Calculated properties

crystal & space group & system & functional & remark & result \\
\hline
Ba4NiRe2O12 & #166 & - & r2SCAN+U & - & field gradient Vzz (Ni) -0.086 ×10²¹ V/m²; field gradient's asymmetry (Ni) 0.00; quadrupole coupling size (Ni) 0.336 MHz; highest NQR line (Ni) 0.168 MHz; field gradient Vzz (Re) 3.94 ×10²¹ V/m²; field gradient's asymmetry (Re) 0.00 \\
ordered Sr0.5Ca0.5RhSi & #99 & - & DFT (r2SCAN) & - & states at the Fermi level 0.45 per eV per atom \\
Fe3Co4Ge & #123 & - & DFT (r2SCAN) & - & shear modulus 111 GPa; Young's modulus 281 GPa; Poisson ratio 0.27; density 8.56 g/cm³; hydrostatic bulk modulus 201 GPa; universal anisotropy index 0.53 \\
In2SnTe4 & I-4 & - & r2SCAN+SOC & The undoped crystal's own electrons and holes change the coefficient by 10 μV/K or more up to 10¹⁹ per cm³ at 600 K and up to 10¹⁹ at 900 K, and the second set's often at heavier doping and lower temperature too. Those values, of which some even have their sign reversed, hang on the gap, and on giving electrons and holes the same relaxation time. r2SCAN usually makes a gap too narrow. HSE06 gives these bands a gap of 0.66 eV & undoped Seebeck coefficient with scattering by density of states (300 K) -696 μV/K; undoped Seebeck coefficient with scattering by density of states (600 K) -366 μV/K; undoped Seebeck coefficient with scattering by density of states (900 K) -249 μV/K \\
rock-salt YN & Fm-3m & - & DFT (r2SCAN) & - & shear modulus 129 GPa; Young's modulus 308 GPa \\
Al5Sb3Se3 & #25 & - & DFT (r2SCAN) & - & lattice constant a 4.169 Å; lattice constant b 12.47 Å; lattice constant c 6.024 Å; density 3.908 g/cm³; mean distance to the nearest neighbour 2.472 Å; mean distance from Al to its 4 nearest neighbours 2.567 Å \\
Ti6NbAlC4 & #187 & - & PET-MAD-S 1.6 (machine-learned potential) & - & lowest optical phonon at the zone centre (negative if imaginary) 30.00 cm⁻¹ \\
La2MgPtO6 & #148 & at 300 kelvin & DFT (r2SCAN) & - & frequency below which heat is carried in 100 nm grains (50%) 100 cm-1; frequency below which heat is carried in 100 nm grains (90%) 578 cm-1 \\
Ca2Cu3Mn3Tc8O24 & #200 & - & hybrid DFT (HSE06) & - & volume 10.8 Å³ per atom \\
SrAl2Si2O8 & C2/c & at 600 K & DFT (r2SCAN) & - & frequency below which heat is carried in 100 nm grains (50%) 157 cm-1; frequency below which heat is carried in 100 nm grains (90%) 589 cm-1 \\
InB4PSb4 & #82 & - & GW (G₀W₀@HSE06) & - & theoretical band gap 1.32 eV \\
wurtzite beryllia & - & N incorporated on the O sublattice & hybrid DFT (HSE06) & - & emission width at 300 K (electron capture at charge 0) 1.02 eV \\